DFT results

[SevenNet-l3i5 (machine-learned potential)] Rb2TeBrCl5 (space group Cm): unit cell volume (Z = 2) = 614.2 Å³
[r²SCAN] Sr3SnS (space group Pm-3m): unit cell volume (Z = 1) = 179.6 Å³
[SevenNet-0 (machine-learned potential)] Sr2HfRuO6 (space group P4/mbm): unit cell volume (20 atoms) = 264.4 Å³
[r2SCAN+U+rVV10] MnInCrI6 (space group P-31c): unit cell volume (Z = 2) = 615.1 Å³
[r²SCAN] ScPtNiGa (space group P-6m2): unit cell volume = 125.9 Å³, number of atoms in the cell = 8
[PET-OMat-S (machine-learned potential)] Y4Zr3TaAs4 (space group C2/m): unit cell volume (24 atoms) = 523.5 Å³
[Stillinger-Weber (force field)] 9R-ZnS: unit cell volume (hexagonal axes) = 355.6 Å³, number of atoms in the cell = 18
[r²SCAN] Rh4CuAl3 (space group I4/mmm): unit cell volume (Z = 2) = 208.8 Å³
[MACE-MPA-0 (machine-learned potential)] Mg2Cd2Zn3S7 (space group Cm): unit cell volume (Z = 2) = 633.4 Å³
[rev-vdW-DF2] Bi2Te3-type In2Te3 (space group R-3m): unit cell volume (hexagonal axes) = 462.7 Å³, number of atoms in the cell = 15, volume per atom = 30.85 Å³
[LDA] ScCu2 (space group I4/mmm): unit cell volume = 82.77 Å³, number of atoms in the cell = 6
[GGA-PBEsol] GdGeO (space group C2/m): unit cell volume = 214.3 Å³, number of atoms in the cell = 12, volume per atom = 17.86 Å³
[HSE] Lu5Se4P (space group I4/mmm): unit cell volume (Z = 2) = 442.4 Å³
[BEEF-vdW] Hg2IrCu3 (space group R-3m): unit cell volume (hexagonal axes) = 293.3 Å³, number of atoms in the cell = 18
[PW91] Pd2AlSi2 (space group P-3m1): unit cell volume (Z = 1) = 80.16 Å³
[r2SCAN+U] Ag2CuFeF7 (space group C2/c): unit cell volume = 587.4 Å³, number of formula units Z = 4
[r2SCAN+rVV10] AsN4S4F5 (space group P21/m): unit cell volume = 429.5 Å³, number of formula units Z = 2, volume per atom = 15.34 Å³
[GGA-PBEsol] SrYGa (space group I4/mmm): unit cell volume = 368.5 Å³, number of atoms in the cell = 12, volume per atom = 30.71 Å³
[r2SCAN+rVV10] Ti2Se3S3 (space group Pm): unit cell volume (8 atoms) = 163.6 Å³
[r²SCAN] Bi2O3 (space group R3): unit cell volume (hexagonal axes, 45 atoms) = 897.8 Å³
[GGA-PBEsol] Pb2CdSnS4 (space group Pmm2): unit cell volume (Z = 1) = 189.5 Å³, volume per atom = 23.68 Å³
[GGA-PBEsol] TiSiC2 (space group P63mc): unit cell volume (8 atoms) = 92.51 Å³
[GGA-PBEsol] Sc4FeZn (space group P4/mmm): unit cell volume (6 atoms) = 113.9 Å³, volume per atom = 18.99 Å³
[rev-vdW-DF2] YOBr (space group R-3m): unit cell volume (hexagonal axes, Z = 6) = 375.4 Å³
[GGA-PBEsol] face-centered cubic Th: unit cell volume (4 atoms) = 121.9 Å³
[r²SCAN] Pt3Hg2Bi2 (space group Cmcm): unit cell volume (28 atoms) = 674.0 Å³, volume per atom = 24.07 Å³
[GGA-PBEsol] In3P2As (space group P3m1): unit cell volume = 157.9 Å³, number of formula units Z = 1, volume per atom = 26.31 Å³
[PET-MAD-S 1.6 (machine-learned potential)] OsTcO6 (space group P4/mmm): unit cell volume (8 atoms) = 103.8 Å³
[r²SCAN] TiMn2 Laves phase: unit cell volume (12 atoms) = 170.3 Å³
[rev-vdW-DF2] ZrSe3 (space group P21/m): unit cell volume = 190.8 Å³, number of atoms in the cell = 8
[PBE+U] Gd3CdAlS7 (space group P63): unit cell volume (24 atoms) = 528.2 Å³
[r²SCAN] Ca3ScAlSb4 (space group Pnma): unit cell volume (Z = 4) = 1052 Å³